Task: estimate the SevenNet-l3i5 (machine-learned potential) result for WGeSi in F222 (remark: doubtful: it relaxed to a cell whose proportions differ from the given one's by over 8%).
Answer: Hill shear modulus 76.24 GPa, VRH Young's modulus 202.0 GPa, Poisson's ratio (Voigt–Reuss–Hill average) 0.325, longitudinal acoustic velocity (polycrystalline average) 5.248 km s⁻¹, v_t (polycrystal) 2.673 km s⁻¹ and Debye temperature from elastic wave velocities 363.5 K

Q: What does MACE-MPA-0 (machine-learned potential) give for Al3Ga3PAs2Sb3 in No. 8?
A: The Hill shear modulus is 29.03 GPa, the VRH Young's modulus is 74.58 GPa, the highest Γ-point phonon frequency of the simulation cell is 402.6 cm^-1, the ΔE_mix vs. Cm Ga6PAs2Sb3 and Cm Al6PAs2Sb3 is 10.89 meV per atom, the Poisson's ratio (Voigt–Reuss–Hill average) is 0.284 and the theoretical Vickers hardness (H_v, empirical model) is 4.384 GPa.